Computed values

According to HSE06 hybrid DFT, MnP-type ZrTe (space group Pnma) has an E_f of -1.05 eV per atom.
According to r2SCAN meta-GGA, Zr4PdGe (space group P4/mcc) has a mean atomic volume of 20.2 Å³ per atom.
At the r2SCAN meta-GGA level, BeZn2P2 (space group P42/nmc) shows a crystal density of 4.07 g/cm3, an energy relative to the most stable decomposition products of 57 meV atom⁻¹ and an atomization energy per atom of 2.94 eV per atom.
At the HSE06 hybrid DFT level, In2CuGa3O6 (space group C2/m) (-1.5% biaxial strain in the (001) plane) shows a mean atomic volume of 11.9 Å³ per atom.
When Be (P63/mmc) is measured, the bulk modulus is 119 GPa (isothermal). According to r2SCAN meta-GGA, hexagonal Be (space group P63/mmc) has a bulk modulus K of 125 GPa.
At the r2SCAN meta-GGA level, tetragonal RuMnCr2 (space group P4mm) shows a rigidity modulus of 91.9 GPa, a Young's modulus E of 225 GPa, a ν of 0.22, a crystal density of 8.03 g/cm3, a B of 135 GPa and an elastic anisotropy (universal index) of 0.29.
At the HSEsol level, orthorhombic Zn3V (space group Cmcm) shows a calculated energy gap of 0.00 eV.
According to r²SCAN with HSE06 band edges, Zr at the Zn position (Zr_Zn) in zinc-blende ZnSe (remark: further charges may be stable) has a 0–0 transition energy for hole capture starting from charge state +1 of 1.35 eV, a structural relaxation energy after a defect of charge +1 captures a hole of 0.32 eV, a mean phonon energy of the q → q + 1 hole-capture transition with q = +1 of 25 meV, a lower bound to the Huang-Rhys S factor for hole capture at a centre in charge state +1 of 12.8, a classical hole capture barrier (q = +1) of 0.84 eV and a peak emission energy Eem for hole capture at charge +1 (if radiative) of 1.03 eV.
At the r2SCAN meta-GGA level, Sr2PtAgSn2 (space group Pmc21) shows an E_f of -0.72 eV per atom.
At the HSE06 hybrid DFT level, trigonal NiTlSbCl6 (space group P312) shows a calculated energy gap of 3.12 eV.
At the r2SCAN meta-GGA level, Na2ZnO2 (space group P21/c) shows a max. polar LO freq. of 595 cm⁻¹.
According to r²SCAN+rVV10, CuAu(101) in contact with YOF(0001) has an interface distance d_int of 2.47 Å.
At the M11-L level, GaAl2P3 (space group Immm) (on the lattice of GaAl2As3) shows a density of electronic states g(E) within roughly 0.2 eV on either side of the Fermi level of 0.563 states/eV per atom.
At the r2SCAN meta-GGA level, hexagonal In2La6Ge (space group P-62m) shows a g(EF) of 0.73 per eV per atom.
At the r2SCAN meta-GGA level, Pt2MnSi (space group Cmcm) shows a platinum 5d density of states at the Fermi energy per eV per platinum atom of 0.14, a manganese 3d density of states at the Fermi energy per eV per manganese atom of 0.15 and a silicon 3p density of states at the Fermi energy per eV per silicon atom of 0.22.
According to r²SCAN+SOC, trigonal VNbCl6 (space group P-31m) has a magnetization due to electron spin of 0.12 T.
According to HSE06 hybrid DFT, monoclinic Sn2SrRb2Te4 (space group C2/m) has a calculated energy gap of 1.08 eV.
At the r2SCAN meta-GGA level, La2Cu3InGe4 (space group P-4m2) shows a Cu–Ge nearest-neighbor distance of 2.40 Å, an In–Ge nearest-neighbor distance of 2.68 Å and a La–Ge nearest-neighbor distance of 3.25 Å.
At the r2SCAN meta-GGA level, monoclinic CoFe5Ge6 (space group P2/m) (remark: metallic, and in good metals electrons carry most of the heat) shows a Pugh ratio (K/G) of 1.70, a longitudinal acoustic velocity of 5.47 km/s, a transverse speed of sound of 3.14 km/s, an average speed of sound of 3.49 km/s, a T_Debye of 426 K and a theoretical minimum κL of 1.1 W/(m·K).
At the rev-vdW-DF2 level, Y2N (space group R-3m) shows a total magnetic moment per atom of 0.00 Bohr magnetons per atom.
According to r2SCAN meta-GGA, La2Ni4Cu5 (space group Fmmm) has a Re(ε) at 633 nm of -7.0 and an imaginary permittivity ε″ at 633 nm of 18.
According to r2SCAN meta-GGA, monoclinic RhGaLi4O6 (space group C2) has a bare plasma frequency ωpl of 0.97 eV, a Fermi velocity vF (rms) of 1.28 ×10⁵ m/s, a λ × ρ0 of 75.4 ×10⁻¹⁶ Ω m², a min. plasma freq. of 0.60 eV, a ħω_p (max) of 1.14 eV and a resistivity × MFP along the best axis of 56.7 ×10⁻¹⁶ Ω m².
At the r2SCAN meta-GGA level, V4AuGaC2 (space group P-6m2) shows a temperature coefficient of resistance (TCR) at room temperature of 0.42 % per K, an electrical resistivity at 77 K of 2.3 μΩ-cm, a 8 nm wire resistivity at room temperature along the best of three axes of 30 μΩ-cm, a current-weighted electron mean free path at room temperature of 6.7 nm, a τ_Drude (300 K) of 18 fs and an electronic contribution to the thermal conductivity at room temperature (Wiedemann–Franz law) of 29 W/(m·K).
According to r2SCAN meta-GGA, orthorhombic Cu4Ge (space group Imma) has an ε2^inter(3 eV) of 9.9 and an ε2^inter(5 eV) of 7.9.
At the DFT (PBEsol) level, LiAgIn2Te4 (space group I-4) (on the lattice of LiAgGa2Te4) shows a lowest optical-branch frequency at the BZ center (negative for an imaginary mode) of 11.72 cm⁻¹.
According to HSE06 hybrid DFT, BaRuZn2Ge (space group P4/mmm) has a calculated energy gap of 0.00 eV.
At the r2SCAN meta-GGA level, the (10-11) surface of MgZr5Ru6 (space group P-3m1) shows a work function of 3.47 eV.
At the HSE06+SOC level, n-type carriers in monoclinic NbTlOBr4 (space group C2) shows a thermopower at 900 K for a doping level of 1e+18 cm⁻³ of -672 μV K⁻¹, a thermopower at 900 K for a doping level of 1e+19 cm⁻³ of -474 μV K⁻¹, a thermopower at 900 K for a doping level of 1e+20 cm⁻³ of -276 μV K⁻¹ and a thermopower at 900 K for a doping level of 1e+21 cm⁻³ of -86 μV K⁻¹.
According to r2SCAN meta-GGA, orthorhombic NiCo2Zr6 (space group Immm) has a Zr–Co nearest-neighbor distance of 2.49 Å and a Zr–Ni nearest-neighbor distance of 2.70 Å.
At the r2SCAN meta-GGA level, orthorhombic CuYSrSe2S (space group Cmcm) shows a mean atoms-in-molecules (AIM) charge on Sr of 1.54 e, a mean atoms-in-molecules (AIM) charge on Y of 1.96 e, a mean atoms-in-molecules (AIM) charge on Cu of 0.34 e, a mean atoms-in-molecules (AIM) charge on Se of -1.26 e and a mean atoms-in-molecules (AIM) charge on S of -1.31 e.
At the HSEsol level, orthorhombic TaP2 (space group Immm) shows a mean atomic volume of 15.6 Å³ per atom.
Experimentally, NaNi4(CO3)3(OH)3·3H2O (P63) has a density of 3.193 g/cm³ (kambaldaite, calculated from unit cell, X-ray). According to r²SCAN+U+rVV10, hexagonal NaNi4(CO3)3(OH)3·3H2O (space group P63) has a convex hull distance ΔE_hull of 6 meV atom⁻¹ and a crystal density of 3.26 g/cm3.